Computed values

According to r2SCAN, cubic Ba6O8Sn in Fm-3m has an isotropic Poisson ratio (VRH) of 0.293, a longitudinal sound velocity vl (polycrystalline) of 4.784 km/s, a polycrystalline transverse sound velocity of 2.590 km/s and a θD^el of 312.6 K. At the HSE06 level, LuZn2In in Fm-3m shows an isotropic Poisson ratio (VRH) of 0.365, a longitudinal sound velocity vl (polycrystalline) of 3.137 km/s, a polycrystalline transverse sound velocity of 1.445 km/s and a θD^el of 179.0 K. At the HSE06 level, cubic AgPd4Y in F-43m shows an isotropic Poisson ratio (VRH) of 0.334, a longitudinal sound velocity vl (polycrystalline) of 4.445 km/s, a polycrystalline transverse sound velocity of 2.217 km/s and a θD^el of 284.9 K. According to PBEsol, cubic AuPd4Sc in F-43m has an isotropic Poisson ratio (VRH) of 0.322, a longitudinal sound velocity vl (polycrystalline) of 4.772 km/s, a polycrystalline transverse sound velocity of 2.443 km/s and a θD^el of 322.0 K. At the HSE06 level, cubic BiCl6Cs2Li in Fm-3m shows an isotropic Poisson ratio (VRH) of 0.296, a longitudinal sound velocity vl (polycrystalline) of 2.914 km/s, a polycrystalline transverse sound velocity of 1.569 km/s and a θD^el of 167.3 K. According to HSE06, cubic Mo3Pb in Pm-3n has an isotropic Poisson ratio (VRH) of 0.312, a longitudinal sound velocity vl (polycrystalline) of 5.447 km/s, a polycrystalline transverse sound velocity of 2.846 km/s and a θD^el of 370.2 K. According to PBEsol, zinc-blende MgSe in F-43m has an isotropic Poisson ratio (VRH) of 0.358, a longitudinal sound velocity vl (polycrystalline) of 4.562 km/s, a polycrystalline transverse sound velocity of 2.146 km/s and a θD^el of 242.3 K. At the r2SCAN level, cubic BaTiSe3 (barium titanium selenide) in Pm-3m shows an isotropic Poisson ratio (VRH) of 0.304, a longitudinal sound velocity vl (polycrystalline) of 4.413 km/s, a polycrystalline transverse sound velocity of 2.342 km/s and a θD^el of 263.6 K. According to PBEsol, tetragonal Cl4FeLi in I-4 (remark: doubtful: two programs disagree under PBEsol) has an isotropic Poisson ratio (VRH) of 0.260, a polycrystalline transverse sound velocity of 1.190 km/s and a θD^el of 132.4 K. When V2Zr (Fd-3m) is measured, the Debye temperature is 219 K (Laves phase, calorimetric). According to PBEsol, C15 V2Zr in Fd-3m has an isotropic Poisson ratio (VRH) of 0.457, a longitudinal sound velocity vl (polycrystalline) of 5.019 km/s, a polycrystalline transverse sound velocity of 1.418 km/s and a θD^el of 191.5 K.